DFT results

Ge$_{4}$SSe$_{2}$Te (space group Pm) was studied in rev-vdW-DF2, where its volume of the unit cell equals 194.2 Å³, its number of formula units Z equals 1 and its volume per atom equals 24.28 Å³. MgGeSe$_{2}$ (space group R$\bar{3}$m) was studied in r2SCAN, where its volume of the unit cell (hexagonal axes) equals 261.0 Å³, its number of formula units Z equals 3 and its volume per atom equals 21.75 Å³. ZrHfSi$_{2}$ (space group Pm) was studied in PBEsol, where its volume of the unit cell equals 271.9 Å³ and its number of formula units Z equals 4. γ-Nb4N3 (space group I4/mmm) was studied in PBEsol, where its volume of the unit cell equals 163.2 Å³ and its number of formula units Z equals 2. Within PBEsol, VAl$_{2}$ (space group I4/mmm) (remark: not the ground state) is found to have a volume of the unit cell of 87.01 Å³ and a number of atoms in the cell of 6. Within PBEsol, BaSr$_{4}$Mg (space group P4/mmm) is found to have a volume of the unit cell of 286.6 Å³, a number of formula units Z of 1 and a volume per atom of 47.76 Å³. Within PET-OMat-S (machine-learned potential), SnCd$_{3}$Se$_{4}$ (space group Fmmm) is found to have a volume of the unit cell of 788.5 Å³ and a number of atoms in the cell of 32. Within PET-OMAD-S (machine-learned potential), Ga4AsP3 (space group P-43m) is found to have a volume of the unit cell of 165.8 Å³ and a number of atoms in the cell of 8.